SiO<sub>2</sub> in Cc, monoclinic, +1.5% biaxial strain in the (001) plane, other dimensions held; r²SCAN; energy difference ΔE with respect to the unstrained lattice 1.034 meV per atom; average in-plane normal stress (+ tensile, − compressive) 1.169 GPa
In<sub>2</sub>Al<sub>4</sub>As<sub>5</sub>Bi in P3m1, trigonal, -0.75% biaxial strain in the (0001) plane; r²SCAN; energy difference ΔE with respect to the unstrained lattice 1.344 meV per atom; average in-plane normal stress (+ tensile, − compressive) -1.097 GPa
Ta<sub>3</sub>N<sub>5</sub> in Cmcm, orthorhombic, -3% uniaxial strain along [100]; PET-OMAD-S (machine-learned potential); energy difference ΔE with respect to the unstrained lattice 10.11 meV per atom; σ (uniaxial, tension positive) -8.429 GPa
FeCo<sub>3</sub>Al<sub>2</sub> in P4/mmm, tetragonal, +1% uniaxial strain along [001], other dimensions held; WC; energy difference ΔE with respect to the unstrained lattice 0.820 meV per atom; σ (uniaxial, tension positive) 2.805 GPa
MgCd2SeSTe in Cm, +3% biaxial strain in the (001) plane; PBEsol; energy difference ΔE with respect to the unstrained lattice 8.441 meV per atom; average in-plane normal stress (+ tensile, − compressive) 1.573 GPa
IrAg<sub>2</sub>CuAl<sub>4</sub> in P3m1, trigonal, -1.6% uniaxial strain along [11-20]; PET-MAD-S 1.6 (machine-learned potential); energy difference ΔE with respect to the unstrained lattice 1.723 meV per atom; σ (uniaxial, tension positive) -2.178 GPa
LiAgGa2Te4 in I-4, +2.4% uniaxial strain along [110]; vdW-DF3-opt1; energy difference ΔE with respect to the unstrained lattice 1.898 meV per atom; σ (uniaxial, tension positive) 0.887 GPa
FeSi in Pm-3m, +3% biaxial strain in the (001) plane, other dimensions held; PBEsol; energy difference ΔE with respect to the unstrained lattice 33.34 meV per atom; average in-plane normal stress (+ tensile, − compressive) 16.07 GPa
AlSb in F-43m, cubic, +0.8% biaxial strain in the (110) plane; LDA; energy difference ΔE with respect to the unstrained lattice 1.264 meV per atom; average in-plane normal stress (+ tensile, − compressive) 0.907 GPa
TiSn3S6Se2 in C2, +0.8% biaxial strain in the (100) plane; PET-OMat-S (machine-learned potential); energy difference ΔE with respect to the unstrained lattice 0.575 meV per atom; average in-plane normal stress (+ tensile, − compressive) 0.448 GPa
InAlN2 in R-3m, +1.2% biaxial strain in the (0001) plane; r²SCAN; energy difference ΔE with respect to the unstrained lattice 4.679 meV per atom; average in-plane normal stress (+ tensile, − compressive) 6.164 GPa
Sc<sub>2</sub>TeSe<sub>3</sub> in P1, triclinic, -4.5% biaxial strain in the (010) plane; SOGGA; energy difference ΔE with respect to the unstrained lattice 25.36 meV per atom; average in-plane normal stress (+ tensile, − compressive) -3.935 GPa
Fe3Ge in Pm-3m, +2% uniaxial strain along [001], other dimensions held; r²SCAN (remark: doubtful); energy difference ΔE with respect to the unstrained lattice 2.484 meV per atom; σ (uniaxial, tension positive) 4.273 GPa
Ga3Al5P7As in R3m, -0.75% biaxial strain in the (0001) plane; MACE-MPA-0 (machine-learned potential); energy difference ΔE with respect to the unstrained lattice 1.393 meV per atom; average in-plane normal stress (+ tensile, − compressive) -1.419 GPa
Sc<sub>4</sub>TiCd<sub>5</sub> in P4/mmm, tetragonal, +1% biaxial strain in the (110) plane; r²SCAN (remark: doubtful); energy difference ΔE with respect to the unstrained lattice 2.201 meV per atom; average in-plane normal stress (+ tensile, − compressive) 1.594 GPa
TeO<sub>2</sub> in C2, monoclinic, +1.5% biaxial strain in the (100) plane; PBEsol (remark: doubtful: it relaxed to a cell whose proportions differ from the given one's by over 8%); energy difference ΔE with respect to the unstrained lattice 1.400 meV per atom; average in-plane normal stress (+ tensile, − compressive) 0.969 GPa
LiCu<sub>3</sub>TiTe<sub>4</sub> in P-43m, cubic, +4.5% biaxial strain in the (111) plane; rev-vdW-DF2; energy difference ΔE with respect to the unstrained lattice 17.10 meV per atom; average in-plane normal stress (+ tensile, − compressive) 2.467 GPa
cubic GaAs, +0.75% shear strain between [110] and [001]; r²SCAN; energy difference ΔE with respect to the unstrained lattice 0.230 meV per atom; stress in shear 0.448 GPa
K2Li2ThO4 in C2/m, -0.75% biaxial strain in the (001) plane; PBEsol; energy difference ΔE with respect to the unstrained lattice 0.604 meV per atom; average in-plane normal stress (+ tensile, − compressive) -0.801 GPa
SrCa<sub>2</sub>LaNi in P4/mmm, tetragonal, -1.5% biaxial strain in the (100) plane; SevenNet-l3i5 (machine-learned potential); energy difference ΔE with respect to the unstrained lattice 2.954 meV per atom; average in-plane normal stress (+ tensile, − compressive) -0.882 GPa
B7As3Sb4 in R3, -2.4% biaxial strain in the (0001) plane; HSE06 (remark: doubtful: two programs disagree under PBEsol); energy difference ΔE with respect to the unstrained lattice 19.71 meV per atom
TiTaCu5Pt in Pmm2, -3.6% biaxial strain in the (001) plane, other dimensions held; EAM (force field); energy difference ΔE with respect to the unstrained lattice 32.39 meV per atom; average in-plane normal stress (+ tensile, − compressive) -11.91 GPa